Computed values

r2SCAN+rVV10 gives P63/mmc Ti(0001) on Pbcn CaB2O4(101) (remark: this method failed a lab check: work of separation) a work of interfacial separation of 1.48 J/m2.
r2SCAN+rVV10 predicts that Sr3Sc2O7 [I4/mmm] has an electronic density of states near the Fermi level (within about 0.4 eV) of 0.892 states/eV per atom.
r2SCAN meta-GGA predicts that CaPd2Ga3 [P6/mmm] has an intraband plasma frequency of 5.74 eV, a square root of the mean-square Fermi velocity of 6.92 ×10⁵ m/s, an interconnect figure of merit ρλ of 11.5 ×10⁻¹⁶ Ω m², an ωp,min of 5.67 eV, a largest principal plasma frequency of 5.86 eV and a ρ × λ (best axis) of 11.2 ×10⁻¹⁶ Ω m².
r2SCAN+rVV10 gives Ag5AuTe4 [C2/m] an intraband plasma frequency of 2.43 eV, a square root of the mean-square Fermi velocity of 4.41 ×10⁵ m/s, an interconnect figure of merit ρλ of 39.1 ×10⁻¹⁶ Ω m², an ωp,min of 0.80 eV, a largest principal plasma frequency of 2.95 eV and a ρ × λ (best axis) of 26.3 ×10⁻¹⁶ Ω m².
HSE06 hybrid DFT gives a (001) slab of Ca2(Se2O5)(SeO3) [P-1] (terminated by O over SeO, from the bulk band edges) a surface electron affinity χ of 2.32 eV.
r2SCAN meta-GGA gives Zr in dilute solid solution in Mn6Ge2B [P-62m] (remark: it replaces Mn; with a chemical potential of -0.09 eV for the replaced atom) an E_sol relative to the pure solute element of -0.73 eV.
DFT-LDA predicts that Ba4SiGeO8 [Pmn21] (remark: doubtful: it includes the strain energy of another functional's geometry) has a formation energy of -3.09 eV per atom.
r2SCAN meta-GGA predicts that Y5Zn [C2/m] (remark: metallic, and in good metals electrons carry most of the heat) has a ratio of bulk modulus to shear modulus of 1.54, a longitudinal acoustic velocity of 4.12 km s⁻¹, a shear-wave speed cs of 2.43 km s⁻¹, a mean sound velocity vm of 2.69 km s⁻¹, a Debye temperature (ΘD) of 258 K and a minimum lattice thermal conductivity of 0.52 W m-1 K-1.